According to DFT-r2SCAN, Fe₈HfY₃ (R3m, No. 160) has an occupation n_4d per Y atom of 2.4, a mean energy of the filled yttrium 4d states measured from the Fermi level of -1.80 eV, an occupation n_5d per Hf atom of 3.0, a mean energy of the filled hafnium 5d states measured from the Fermi level of -1.86 eV, an occupation n_3d per Fe atom of 6.8 and a mean energy of the filled iron 3d states measured from the Fermi level of -2.05 eV.

At the DFT-r2SCAN level, Mg3CrN3 (Cmcm) shows a VB1–VB2 splitting in the spin channel of the VBM of 0.02 eV.

According to r2SCAN+D3(BJ), an ultrathin sheet of NbTaCSe₂ (two layers, turned 180°, Se over Nb) (remark: doubtful) has an electron work function of 5.14 eV.

At the r2SCAN+rVV10 with HSE06 band edges level, an Ag₃Sn(100) contact on cesium peroxide (011) (remark: this method failed a lab check: a barrier's change between two metals on one substrate) shows an electron barrier height of 2.48 eV and a hole barrier height of 0.744 eV.